Computed values

formula & space group & case & functional & remark & result & experiment \\
\hline
triclinic C$_3$H$_7$N$_5$O$_6$ & P$\bar{1}$, triclinic & - & r2SCAN+rVV10 & - & energy above hull 285 meV/atom; cohesive energy 4.38 eV/atom; density 1.84 g/cm³ & - \\
rhombohedral Na$_4$ScNp$_3$S$_8$ & R$\bar{3}$m, rhombohedral & - & r²SCAN & - & electron mass (in the ab plane) 0.42 m_e; electron mass (along c) 1.1 m_e & - \\
polar orthorhombic hafnium(IV) oxide & Pca2$_1$, orthorhombic & H–O complex (H$_{\mathrm{i}}$–O$_{\mathrm{i}}$) & HSE06 & - & binding energy (positive if they attract) (Fermi level at mid-gap) 0.83 eV; binding energy (positive if they attract) (between neutral defects) 2.99 eV & - \\
tetragonal Sc$_2$RuPt & P4/mmm, tetragonal & - & r²SCAN & - & quadrupole coupling size (Ru) 43.5 MHz; highest NQR line (Ru) 13.0 MHz & - \\
orthorhombic TaO(PO$_4$) (tantalum oxide phosphate) & Pnma, orthorhombic & O-site vacancy (V$_{\mathrm{O}}$) & the study of a defect (r2SCAN, against HSE06's band edges, with one trapped carrier's self-interaction removed) & - & defect's formation energy in mid-gap, under the growth that favours it 0.05 eV & - \\
monoclinic Cu$_2$NiTiO$_4$ & P2/c, monoclinic & - & r2SCAN+U & - & calculated least direct gap 1.57 eV & - \\
In5GaS8 & I-4 & at 2 GPa & r²SCAN & without LO-TO splitting & highest zone-center phonon 322 cm⁻¹ & - \\
monoclinic Ba$_6$Te$_3$SCl$_2$ & C2/m, monoclinic & - & r2SCAN+rVV10 & - & electrons per atom (filled shells, Ba 5p) 6.0; band centre from the Fermi level (filled shells, Ba 5p) -14.92 eV; electrons per atom (filled shells, Te 5s) 1.8; band centre from the Fermi level (filled shells, Te 5s) -11.70 eV; electrons per atom (filled shells, Te 5p) 5.4; band centre from the Fermi level (filled shells, Te 5p) -3.46 eV & - \\
monoclinic In$_2$GeBr$_2$I$_2$ & C2/m, monoclinic & - & r²SCAN & doubtful: it relaxed to a cell whose proportions differ from the given one's by over 8% & transverse speed of sound in a polycrystal 1.079 km/s; elastic Debye temperature 110.4 K & - \\
rhombohedral MgAl$_2$Se$_4$ & R$\bar{3}$m, rhombohedral & - & r2SCAN+rVV10 & - & electron density of states mass 0.21 m_e; effective density of conduction states at 300 K 2.5e+18 per cm³; distance to the next conduction band 0.41 eV; hole mass 2.2 m_e; hole density of states mass 5.3 m_e; effective density of valence states at 300 K 3.1e+20 per cm³ & - \\
orthorhombic ScZnGaSi & Pmmm, orthorhombic & - & r²SCAN & - & colour CIELAB (L*) 85; colour CIELAB (a*) -1; colour CIELAB (b*) 1; colour CIELAB (C*) 2 & - \\
monoclinic Ca$_2$Nb$_2$O$_7$ (calcium pyroniobate) & P2$_1$, monoclinic & - & r²SCAN & - & density 4.49 g/cm³; energy above competing phases -20 meV/atom; cohesive energy 6.56 eV/atom & density 4.39 g/cm³ \\
orthorhombic BaPbSi$_2$O$_6$ & Cmcm, orthorhombic & - & r²SCAN & - & electrons per atom (filled shells, Si 3p) 0.9; band centre from the valence band top (filled shells, Si 3p) -4.60 eV; electrons per atom (filled shells, O 2p) 5.2; band centre from the valence band top (filled shells, O 2p) -2.61 eV & - \\
hexagonal SmPdAs & P6$_3$mc, hexagonal & holes in the valence band & HSE06 & - & Seebeck coefficient at 300 K (doping 1e+18 per cm³) -15 μV/K; Seebeck coefficient at 300 K (doping 1e+19 per cm³) -14 μV/K; Seebeck coefficient at 300 K (doping 1e+20 per cm³) -6 μV/K; Seebeck coefficient at 300 K (doping 1e+21 per cm³) 11 μV/K & - \\
hexagonal Ca$_3$RuGa$_3$Ge$_2$ & P$\bar{6}$2m, hexagonal & - & r²SCAN & - & absorption of a small sphere in water (400 to 700 nm) 14 μm²/μm³; absorption of a small sphere in water (700 to 1350 nm) 6.3 μm²/μm³ & - \\
hexagonal Sc$_3$IrAl$_3$Ge$_2$ & P$\bar{6}$2m, hexagonal & - & r²SCAN & - & shear modulus 84 GPa; Young's modulus 203 GPa & - \\
Ti30W7N39 & P-31m & - & r²SCAN & - & density 7.36 g/cm³; cohesive energy 6.65 eV/atom; states at Fermi level 0.40 per eV per atom & - \\
SnZn4Se5 & Imm2 & +1% biaxial strain in the (001) plane, other dimensions held & GGA-PBEsol & - & calculated band gap 0.8 eV & - \\
cubic Ga$_8$As$_7$P & F$\bar{4}$3m, cubic & C substituting for As (C$_{\mathrm{As}}$), Wyckoff 4a (0, 0, 0), at the chemical potential limit that most favors the defect & r2SCAN with HSE06 band edges & - & formation energy with Fermi level at valence band top (charge 0) 2.14 eV; formation energy with Fermi level at valence band top (charge -1) 2.17 eV & - \\
SbPSe & Immm & - & GGA-PBEsol & - & lowest optical phonon at the zone centre (negative if imaginary) -56.14 cm⁻¹ & - \\
huanzalaite (magnesium wolframate) & - & - & r2SCAN+U & - & density 6.89 g/cm³; energy above competing phases -100 meV/atom & density 6.89 g/cm³ \\
tetragonal ThGa$_2$ & I4$_1$/amd, tetragonal & conduction electrons & r2SCAN with spin–orbit coupling & The undoped crystal's own electrons and holes change the coefficient by 10 μV/K or more up to 10²⁰ per cm³ at 300 K, up to 10²¹ at 600 K and up to 10²¹ at 900 K, and the second set's often at heavier doping and lower temperature too. Those values, of which some even have their sign reversed, hang on the overlap, and on giving electrons and holes the same relaxation time. r2SCAN can close a real gap. HSE06 gives these bands no gap & Seebeck coefficient at 300 K (doping 1e+18 per cm³) -2 μV/K; Seebeck coefficient at 300 K (doping 1e+19 per cm³) -8 μV/K; Seebeck coefficient at 300 K (doping 1e+20 per cm³) -63 μV/K; Seebeck coefficient at 300 K (doping 1e+21 per cm³) -70 μV/K & - \\
trigonal Zr$_4$CBi$_2$N & P$\bar{3}$m1, trigonal & - & r²SCAN & - & width of hyperbolic range 0.00 eV; mean interband ε2 from 800 to 2500 nm 31 & - \\
orthorhombic MgPt$_2$In & Pmm2, orthorhombic & - & r²SCAN & - & volume 17 Å³ per atom & - \\